Calculated properties

As measured, VO2 (low-temperature phase, P21/c) has a highest zone-centre phonon of 710 cm⁻¹ (infrared-active, E perpendicular to a_m, infrared spectroscopy).
Q: What does r2SCAN+U give for vanadium dioxide (VO₂) (space group Pnma) (remark: without LO-TO splitting)?
A: The highest zone-center phonon is 928 cm-1.

Q: What does DFT (PBEsol) give for InAlS₃ (space group P6₃/mmc) (+2% isotropic strain within the (101̄0) plane)?
A: The volume is 20.8 Å³/atom.

Task: estimate the r2SCAN meta-GGA result for Fe2Pt9Ga (space group P4/mmm).
Answer: states at the Fermi level per eV per atom of its element (Fe 3d) 0.32, states at the Fermi level per eV per atom of its element (Pt 5d) 0.77, states at the Fermi level per eV per atom of its element (Ga 4s) 0.048 and states at the Fermi level per eV per atom of its element (Ga 4p) 0.084

Task: estimate the r2SCAN meta-GGA result for BaScSn (space group P4/nmm).
Answer: magnetic moment 0.00 μB/atom

Task: estimate the r2SCAN meta-GGA result for NiRuCuSi (space group F4̄3m).
Answer: reflectance (450 nm) 44 %, reflectance (550 nm) 49 %, reflectance (633 nm) 57 % and reflectance (650 nm) 58 %

Task: estimate the r2SCAN meta-GGA result for BaLaSi₂ (space group Cmcm) (remark: metallic, and in good metals electrons carry most of the heat).
Answer: electronic thermal conductivity by Wiedemann Franz at 300 K 12 W/(m K), bulk over shear modulus 1.31, longitudinal sound speed 4.35 km/s, transverse sound speed 2.67 km/s, mean sound speed 2.95 km/s, Debye temperature 284 K and minimum lattice thermal conductivity 0.56 W/(m K)

Q: What does r2SCAN+rVV10 give for Na2LiSbCl6 (space group R3)?
A: The energy above hull is 38 meV/atom, the cohesive energy is 3.14 eV/atom, the density is 2.68 g/cm³ and the formation energy with spin-orbit coupling is -1.681 eV/atom.

Task: estimate the r2SCAN meta-GGA result for Sr₂Au₂Zn₃ (space group C2/m).
Answer: mean Bader charge (Sr) 1.34 e, mean Bader charge (Au) -1.26 e and mean Bader charge (Zn) -0.06 e

Q: What does DFT-LDA give for Mg₃Zn₃P₄ (space group P4̄3m)?
A: The volume is 18.7 Å³/atom.

Q: What does r2SCAN meta-GGA give for Ca2Ni4Ge3As (space group P4mm)?
A: The volume is 16.3 Å³/atom.

Task: estimate the SevenNet-l3i5 (machine-learned potential) result for Sr4HgPb2 (space group R-3m).
Answer: bulk modulus 26 GPa

Q: What does r2SCAN+DMFT at 600 K with a fixed double counting give for Na₆CaTi₇Te₁₄ (space group P3̄) (double counting: fixed, bands: r2scan, kelvin: 600)?
A: The magnetic ions' share of the states at the poorer edge of the gap by DMFT, taken as 0 if there is no gap or a wide band sets it is 0.00 %.

Q: What does MS-PBEl give for neutral In on the Sb site in In₃SbSe₂ (space group I4/mmm) (calculated in a cell of 30 atoms)?
A: The density of states within about 0.4 eV of the Fermi level is 0.311 states/eV per atom.

Task: estimate the r2SCAN meta-GGA result for La₂MgAu₄Si₃ (space group P4̄m2).
Answer: nearest neighbours (Au–Si) 2.46 Å, nearest neighbours (Mg–Au) 2.63 Å and nearest neighbours (La–Si) 3.28 Å

Q: What does PET-OMat-S (machine-learned potential) give for a neutral La-site vacancy in LaRhSb₂ (space group C2/m) (vs. pure elements, 32 atoms/cell)?
A: The formation energy is 3.52 eV.

Q: What does HSE06 hybrid DFT give for Hf₅Os₄Co (space group P4/mmm) (+1.5% isotropic strain within the (001) plane)?
A: The density of states within about 0.2 eV of the Fermi level is 0.194 states/eV per atom.

Q: What does r2SCAN and r2SCAN+rVV10 give for Ba₂YAlS₅ (space group Cmc2₁) (remark: signs depend on the cell's orientation)?
A: The Pockels coefficient (r23) is -1.66 pm/V, the Pockels coefficient (r42) is -1.17 pm/V, the Pockels coefficient (r33) is -0.83 pm/V, the Pockels coefficient (r13) is 0.48 pm/V and the Pockels coefficient (r51) is 0.37 pm/V.

Task: estimate the r2SCAN meta-GGA result for SrSnGe (space group P3m1).
Answer: bulk modulus 44 GPa

Task: estimate the r2SCAN meta-GGA result for CaNi₂As₂ (space group I4/mmm).
Answer: field gradient Vzz (Ca) -0.59 ×10²¹ V/m², field gradient's asymmetry (Ca) 0.00, quadrupole coupling size (Ca) 0.585 MHz, highest NQR line (Ca) 0.125 MHz, field gradient Vzz (Ni) 1.68 ×10²¹ V/m² and field gradient's asymmetry (Ni) 0.01

Task: estimate the r2SCAN+rVV10 result for a random alloy of Zr0.238Ti0.762Te2 (space group P-3m1).
Answer: mixing energy 9.4 meV/atom, interaction parameter 0.155 eV per shared site, density 6.16 g/cm³ and volume above Vegard's law 0.0 %

Task: estimate the DFT (PBEsol) result for Cd₃Sn₃S₄Se₂ (space group P3m1) (at the lattice parameters of Pb₃Sn₃S₄Se₂).
Answer: theoretical band gap 0.34 eV

Task: estimate the r2SCAN meta-GGA result for La₃Rh₂Sn₇ (space group Cmmm).
Answer: electrons per atom (filled shells, La 5d) 2.2, band centre from the Fermi level (filled shells, La 5d) -2.30 eV, electrons per atom (filled shells, La 4f) 0.2, band centre from the Fermi level (filled shells, La 4f) -1.31 eV, electrons per atom (filled shells, Rh 4d) 8.5 and band centre from the Fermi level (filled shells, Rh 4d) -2.60 eV

Q: What does r2SCAN meta-GGA give for RbK₂GdTa₂O₈ (space group P3̄m1)?
A: The magnetic moment is 0.50 μB/atom.

Q: What does r2SCAN+rVV10 with HSE06 band edges give for Ni at the Zn position in Zn₂TeSe (space group Cm) (2a site (0.24, 0, 0.75), most favorable growth conditions for the defect)?
A: The formation energy with Fermi level in mid gap is 0.76 eV.